At the r2SCAN level, Y2Ru3Al (space group R-3m, rhombohedral) (remark: metallic, and in good metals electrons carry most of the heat) shows a Pugh's ductility index (B/G) of 3.28, a speed of longitudinal sound waves of 5.06 km s⁻¹, a shear wave velocity of 2.35 km s⁻¹, an average elastic wave velocity vm of 2.65 km s⁻¹, a TD of 301 K and a κ_min of 0.79 W/(m K).